DFT results

Task: estimate the r²SCAN result for AlPt₂MgSr₂ (Ibam).
Answer: ħω_p (intraband, unscreened) 3.81 eV, lowest principal unscreened plasma frequency 2.23 eV, localised surface plasmon Q factor (−ε1/ε2) for 633 nm light 0.64, solar absorptance at zero transmittance 39 %, luminous transmittance of a 10 nm thick film 36 % and mean ε2 over 800–2500 nm (interband only, no Drude term) 25

Task: estimate the r²SCAN result for CaMnCuAs2 (I-4m2).
Answer: ħω_p (intraband, unscreened) 3.52 eV, energy of the lowest-lying plasmon 15.48 eV, solar absorptance at zero transmittance 59 %, luminous transmittance of a 10 nm thick film 46 %, width of the photon-energy range with hyperbolic dispersion 0.00 eV and mean ε2 over 800–2500 nm (interband only, no Drude term) 14

Task: estimate the r²SCAN result for Ru₂Ca₂C₃ (P2₁/c).
Answer: ħω_p (intraband, unscreened) 2.82 eV, lowest principal unscreened plasma frequency 2.13 eV, energy of the lowest-lying plasmon 12.07 eV, solar absorptance at zero transmittance 53 %, luminous transmittance of a 10 nm thick film 29 % and width of the photon-energy range with hyperbolic dispersion 0.00 eV

Task: estimate the r²SCAN result for NiWSi (Pnma).
Answer: ħω_p (intraband, unscreened) 2.11 eV, lowest principal unscreened plasma frequency 1.69 eV, energy of the lowest-lying plasmon 23.20 eV, solar absorptance at zero transmittance 46 %, luminous transmittance of a 10 nm thick film 22 % and width of the photon-energy range with hyperbolic dispersion 0.00 eV

Task: estimate the r2SCAN+U result for spinel Ni₃O₄.
Answer: ħω_p (intraband, unscreened) 2.87 eV, solar absorptance at zero transmittance 65 %, luminous transmittance of a 10 nm thick film 57 % and mean ε2 over 800–2500 nm (interband only, no Drude term) 4.8

Q: What does r²SCAN give for Al₁₅AuPt₄La₅ (I4mm)?
A: The ħω_p (intraband, unscreened) is 3.87 eV, the lowest principal unscreened plasma frequency is 2.91 eV, the energy of the lowest-lying plasmon is 13.41 eV, the localised surface plasmon Q factor (−ε1/ε2) for 633 nm light is 0.29, the solar absorptance at zero transmittance is 40 % and the luminous transmittance of a 10 nm thick film is 26 %.

Q: What does r²SCAN give for Pd₂Ni₁₂Si₇ (P6̄)?
A: The ħω_p (intraband, unscreened) is 4.12 eV, the lowest principal unscreened plasma frequency is 3.68 eV, the energy of the lowest-lying plasmon is 19.12 eV, the solar absorptance at zero transmittance is 44 %, the luminous transmittance of a 10 nm thick film is 25 % and the width of the photon-energy range with hyperbolic dispersion is 0.00 eV.

Task: estimate the r²SCAN result for AuYAs₂ (Cmce).
Answer: ħω_p (intraband, unscreened) 3.46 eV, lowest principal unscreened plasma frequency 1.17 eV, energy of the lowest-lying plasmon 15.13 eV, solar absorptance at zero transmittance 47 %, luminous transmittance of a 10 nm thick film 21 % and width of the photon-energy range with hyperbolic dispersion 0.49 eV

Task: estimate the r²SCAN result for Ru₅Ta₂Si (Pbam).
Answer: ħω_p (intraband, unscreened) 3.21 eV, lowest principal unscreened plasma frequency 2.74 eV, solar absorptance at zero transmittance 45 %, luminous transmittance of a 10 nm thick film 17 %, width of the photon-energy range with hyperbolic dispersion 0.00 eV and mean ε2 over 800–2500 nm (interband only, no Drude term) 37

Q: What does r²SCAN give for ZnRu₃Zr₄ (Pmmm)?
A: The ħω_p (intraband, unscreened) is 3.90 eV, the lowest principal unscreened plasma frequency is 3.17 eV, the energy of the lowest-lying plasmon is 12.94 eV, the localised surface plasmon Q factor (−ε1/ε2) for 633 nm light is 0.01, the solar absorptance at zero transmittance is 43 % and the luminous transmittance of a 10 nm thick film is 21 %.

Task: estimate the r²SCAN result for Cu4InAl (F-43m).
Answer: ħω_p (intraband, unscreened) 6.28 eV, energy of the lowest-lying plasmon 13.92 eV, localised surface plasmon Q factor (−ε1/ε2) for 633 nm light 0.74, solar absorptance at zero transmittance 30 %, luminous transmittance of a 10 nm thick film 16 % and mean ε2 over 800–2500 nm (interband only, no Drude term) 31

Task: estimate the r²SCAN result for La2B3Br (P-6m2).
Answer: ħω_p (intraband, unscreened) 1.71 eV, lowest principal unscreened plasma frequency 1.44 eV, energy of the lowest-lying plasmon 11.18 eV, solar absorptance at zero transmittance 58 %, luminous transmittance of a 10 nm thick film 39 % and width of the photon-energy range with hyperbolic dispersion 0.00 eV

Task: estimate the r²SCAN result for IrRuLa₂Ge₄ (Amm2).
Answer: ħω_p (intraband, unscreened) 4.21 eV, lowest principal unscreened plasma frequency 2.47 eV, energy of the lowest-lying plasmon 15.17 eV, localised surface plasmon Q factor (−ε1/ε2) for 633 nm light 0.10, solar absorptance at zero transmittance 45 % and luminous transmittance of a 10 nm thick film 35 %

Q: What does r²SCAN give for CoLa₅Si₂ (Pbam)?
A: The ħω_p (intraband, unscreened) is 2.04 eV, the lowest principal unscreened plasma frequency is 1.78 eV, the energy of the lowest-lying plasmon is 12.49 eV, the solar absorptance at zero transmittance is 45 %, the luminous transmittance of a 10 nm thick film is 23 % and the width of the photon-energy range with hyperbolic dispersion is 0.00 eV.

Q: What does r2SCAN+rVV10 give for YLa₃Ca₃S₈ (R3̄m)?
A: The ħω_p (intraband, unscreened) is 3.06 eV, the energy of the lowest-lying plasmon is 1.37 eV, the optical transparency window width ΔE above the plasmon is 0.57 eV, the solar absorptance at zero transmittance is 72 %, the luminous transmittance of a 10 nm thick film is 87 % and the width of the photon-energy range with hyperbolic dispersion is 0.00 eV.

Task: estimate the r²SCAN result for AlPt₅Sc (P4/mmm).
Answer: ħω_p (intraband, unscreened) 4.90 eV, lowest principal unscreened plasma frequency 4.22 eV, energy of the lowest-lying plasmon 21.66 eV, solar absorptance at zero transmittance 41 %, luminous transmittance of a 10 nm thick film 15 % and width of the photon-energy range with hyperbolic dispersion 0.00 eV